Within r2SCAN meta-GGA, Ta<sub>2</sub>MoN<sub>5</sub> (Immm) is found to have a total magnetic moment of 0.00 μB/formula unit. VS<sub>2</sub> (Fmm2) was studied in r2SCAN+rVV10, where its total magnetic moment equals 0.00 μB/formula unit. InGaCrAlO6 (R3) was studied in r2SCAN+SOC (remark: another spin order may be lower), where its total magnetic moment equals 3.0 μB/formula unit. Within r2SCAN meta-GGA, Pd6Au2B (Fm-3m) is found to have a total magnetic moment of 0.00 μB/formula unit.